Simulation summary

1. fergusonite LuNbO4 in C2/c: DFT-PBEsol mean Nb–neighbor distance (4 nearest neighbors) 1.890 angstrom